DFT results

compound & symmetry & case & method & remark & result \\
\hline
Fe2Pt & C2/m & - & r2SCAN & - & formation energy -0.21 eV per atom \\
lithium indium rhodium oxide Li$_4$InRh$_3$O$_8$ & R$\bar{3}$m & - & r2SCAN & - & formation energy -1.54 eV per atom \\
C$_3$H$_{10}$CaCl$_2$N$_2$O$_4$ & P$\bar{1}$ & valence-band holes & r2SCAN+SOC & The holes are so heavy that they may hop rather than move in bands, which the calculation assumes & Seebeck coefficient at 600 K (doping 1e+18 per cm³) 784 μV/K; Seebeck coefficient at 600 K (doping 1e+19 per cm³) 586 μV/K; Seebeck coefficient at 600 K (doping 1e+20 per cm³) 387 μV/K; Seebeck coefficient at 600 K (doping 1e+21 per cm³) 188 μV/K \\
hafnium aluminum silicide Hf$_2$AlSi & Amm2 & - & linear response in r2SCAN & - & electron-phonon coupling λ in r2SCAN 0.30 \\
CsGdH$_8$N$_4$ & Cc & - & r2SCAN & - & mean spins with what they induce (Gd) 7 μB \\
tungsten rhenium sulfide WReS$_4$ & Cm & two-dimensional crystal, 2-layer-thick film & r2SCAN+D3(BJ) & - & cleavage energy 0.48 J/m² \\
intermetallic BaLaIn$_2$ & P4/mmm & - & r2SCAN & - & plasma frequency 3.78 eV; rms Fermi velocity 6.07 ×10⁵ m/s; resistivity times mean free path 22.5 ×10⁻¹⁶ Ω m²; lowest plasma frequency 3.13 eV; highest plasma frequency 4.06 eV; resistivity times mean free path along best axis 18.7 ×10⁻¹⁶ Ω m² \\
copper molybdate & P2$_1$/c & - & r2SCAN & - & electron effective mass 9.40 electron masses \\